Calculated properties

1. Ag6AtCl5 (space group C2/m, #12): r²SCAN energy of formation -0.55 eV/atom
2. BaSrZnP2 (barium strontium zinc phosphide) (space group Cmc21, #36): r2SCAN+rVV10 energy of formation -1.12 eV/atom
3. YVSi (space group P4/nmm): r²SCAN energy of formation -0.63 eV/atom
4. La3SbSe2 (space group Immm, #71): r2SCAN+rVV10 energy of formation -2.02 eV/atom
5. AsHInRb (space group P63mc, #186): LDA (remark: doubtful: it includes the strain energy of another functional's geometry) energy of formation -0.37 eV/atom
6. CoRh4Al5 intermetallic (space group P4/mmm, #123): r²SCAN energy of formation -1.04 eV/atom
7. Ca2IrPdZn intermetallic (space group Imm2, #44): optPBE-vdW (remark: doubtful: it includes the strain energy of another functional's geometry) energy of formation -0.61 eV/atom
8. BeCoS2Sb (space group Pca21, #29): r2SCAN+rVV10 energy of formation -0.66 eV/atom